Computed values

r²SCAN predicts that Ti23S25 [Pm] has a cell volume V of 734.9 Å³ and a number of atoms in the cell of 48.
PET-OMAD-S+D3(BJ) (machine-learned potential) predicts that As3InS3Se3 [R3m] has a cell volume V (hexagonal axes, Z = 3) of 613.8 Å³.
rev-vdW-DF2 gives Re2S3Te5W2 [Pm] a conventional cell volume of 271.8 Å³ and a number of formula units Z of 1.
MACE-MPA-0 (machine-learned potential) gives Fe [I4/mmm] (remark: doubtful) a unit cell volume of 20.59 Å³ and a number of atoms in the cell of 2.
r2SCAN+rVV10 gives Hf2SSe2Te [Pm] a cell volume of 158.5 Å³ and a number of formula units Z of 1.
GGA-PBEsol predicts that CoRh4 [C2/m] has a unit-cell volume of 129.6 Å³, a number of formula units Z of 2 and a volume per atom of 12.96 Å³.
PET-OMat-S (machine-learned potential) predicts that C2TiVZr [R3m] has a unit-cell volume (hexagonal axes, Z = 3) of 189.1 Å³ and a volume per atom of 12.61 Å³.
GGA-PBEsol gives chalcopyrite AlCuTe2 a unit cell volume of 430.5 Å³ and a number of atoms in the cell of 16.
GGA-PBEsol predicts that Ba [I4/mmm] has a unit cell volume of 116.7 Å³ and a number of atoms in the cell of 2.
r²SCAN predicts that COs3Tc2 [P-3m1] has a volume of the unit cell of 151.6 Å³, a number of formula units Z of 2 and a volume per atom of 12.63 Å³.
r²SCAN predicts that Ru4IrPtNi2Al8 [Fmm2] has a cell volume V of 834.8 Å³ and a number of atoms in the cell of 64.
r2SCAN+U gives F10K3Ni2 [Pmmm] a cell volume of 258.0 Å³, a number of atoms in the cell of 15 and a volume per atom of 17.20 Å³.
MACE-MPA-0 (machine-learned potential) gives CoLaSi [P4/nmm] a cell volume (Z = 2) of 119.1 Å³ and a volume per atom of 19.84 Å³.
r²SCAN predicts that PuAl2 [Fd-3m] (remark: not the ground state) has a unit cell volume (24 atoms) of 479.5 Å³ and a volume per atom of 19.98 Å³.
GGA-PBEsol predicts that As4Cd2SiSn [C2] has a unit-cell volume of 413.1 Å³ and a number of formula units Z of 2.
rev-vdW-DF2 predicts that Hf2TeOH2Br2 [Pm] has a unit cell volume of 153.8 Å³ and a number of atoms in the cell of 8.